Simulation summary

Q: What does r2SCAN give for Tl2SeO4 (thallium(I) selenate) (Pnma, no. 62)?
A: The highest LO frequency of the IR-active modes is 883 cm⁻¹.

Task: estimate the r2SCAN+rVV10 result for bilayer YAgP2Se6 (remark: this method failed a lab check: work of separation).
Answer: separation energy per unit area 0.251 J/m^2

Q: What does HSE03 give for SrPt2GeAl (I-4m2)?
A: The near-Fermi-level density of states (DOS, window half-width ≈ 0.2 eV) is 0.431 states/eV per atom, the Voigt–Reuss–Hill shear modulus is 27.69 GPa, the polycrystalline Young's modulus (Hill) is 75.74 GPa, the single-crystal elastic constant C11 is 132.2 GPa, the single-crystal elastic constant C12 is 64.86 GPa and the single-crystal elastic constant C13 is 84.64 GPa.

Q: What does r2SCAN shifted to the HSE06 gap + spin-orbit coupling give for TlSrTeI (R3m, no. 160)?
A: The n_∞ is 2.40, the high-frequency dielectric constant is 5.76, the n at 589 nm is 2.64, the long-wavelength birefringence is 0.009, the optical birefringence at 589 nm is 0.010 and the threshold energy for direct absorption of 1 per micrometer is 2.74 eV.

Q: What does HSE06 give for CdZnGe2P4 (I-4, no. 82)?
A: The enthalpy of formation is -0.21 eV/atom.

Q: What does r2SCAN give for cubic ZrO2 (Fm-3m)?
A: The shear elastic modulus is 116 GPa, the Young's modulus E is 302 GPa, the Poisson ratio is 0.30, the crystal density is 6.21 g cm⁻³, the bulk modulus of elasticity is 257 GPa and the universal anisotropic index is 1.9.
As measured, it has a Young's modulus of 210 GPa (cubic), a Poisson's ratio of 0.31 (cubic, 298 K) and a density of 5.89 g/cm³ (cubic, single crystal, synthetic gem cubic zirconia). As measured, ZrO2 (baddeleyite, P21/c) has a shear modulus of 97 GPa. As measured, ZrO2 (cubic, Fm-3m) has a bulk modulus of 239 GPa (film, nanostructure, nanocrystalline, 5-10 nm grains, stabilizer-free, derived from indentation, nanoindentation).

Task: estimate the r2SCAN+rVV10 result for beta-Cu2HgI4 (I-42m).
Answer: shear elastic modulus 9.7 GPa, Young's modulus E 25.7 GPa, Poisson ratio 0.33, crystal density 6.18 g cm⁻³, bulk modulus of elasticity 24.2 GPa and universal anisotropic index 1.1
When Cu2HgI4 (I-42m) is measured, the density is 6.116 g/cm³ (tetragonal (red)).

Task: estimate the r2SCAN with HSE06 band edges result for a F-for-O substitution (FO) in B-niobium(V) oxide (C2/c, no. 15) (8f site at (0.11, 0.45, 0.97)) (remark: further charges may be stable).
Answer: ZPL energy for hole capture by the 0 charge state 3.61 eV, relaxation energy for hole capture in charge state 0 0.57 eV, mean phonon energy of the q → q + 1 hole-capture transition with q = 0 86 meV, lower-bound estimate of the Huang–Rhys parameter S for hole trapping in charge state 0 6.6, ΔE_b (classical, nonradiative hole capture, q = 0) 4.02 eV and luminescence band maximum for radiative capture of a hole by the defect with charge 0 3.03 eV